According to PBEsol0, Al₂InSb₃ in #36 has a cell volume V (Z = 4) of 724.1 Å³.
According to DFT (r2SCAN), Zr₃Bi₂N₂ in #166 has a unit cell volume (hexagonal axes) of 406.4 Å³ and a number of formula units Z of 3.
At the DFT (r2SCAN) level, NaCu₄S₃ in #166 shows a unit cell volume (hexagonal axes) of 383.3 Å³, a number of formula units Z of 3 and a volume per atom of 15.97 Å³.
According to DFT (PBEsol), NaTlZnS₂ in #12 has a conventional cell volume (20 atoms) of 467.5 Å³.
According to r2SCAN+rVV10, ordered Mg₀.₅Cd₀.₅S in #65 has a volume of the unit cell of 397.0 Å³ and a number of atoms in the cell of 16.
At the MACE-MPA-0 (machine-learned potential) level, Cd₂Hg₂SiGeSe₈ in #5 shows a volume of the unit cell of 786.9 Å³, a number of atoms in the cell of 28 and a volume per atom of 28.10 Å³.
According to DFT (r2SCAN), Ge₃MoO₈ in #12 has a unit cell volume (24 atoms) of 236.4 Å³.
According to r2SCAN+rVV10, AgNbS₂ in #194 has a cell volume of 150.8 Å³ and a number of formula units Z of 2.
According to DFT (r2SCAN), TiMoAl₆ in #12 has a conventional cell volume of 242.2 Å³, a number of formula units Z of 2 and a volume per atom of 15.13 Å³.
According to DFT (PBEsol), magnesium acetylide in #139 has a cell volume (Z = 2) of 71.80 Å³.
At the DFT (PBEsol) level, YPt₂Sn₂ in #139 shows a cell volume of 218.7 Å³ and a number of formula units Z of 2.
According to PET-OMat-S (machine-learned potential), Hf₃TiN₂ in #38 has a unit cell volume of 176.9 Å³ and a number of formula units Z of 2.
At the PET-OMat-S (machine-learned potential) level, PtNiCuAl₃ in #99 shows a unit-cell volume of 80.19 Å³ and a number of formula units Z of 1.
At the r2SCAN+rVV10 level, Cs₄BaI₆ in #167 shows a unit-cell volume (hexagonal axes, 66 atoms) of 3459 Å³.
According to r2SCAN+U, LuCrO₂ in #13 has a cell volume V of 120.4 Å³ and a number of atoms in the cell of 8.
According to r2SCAN+rVV10, Cs₂RbYBr₆ in #14 has a cell volume V of 806.8 Å³ and a number of formula units Z of 2.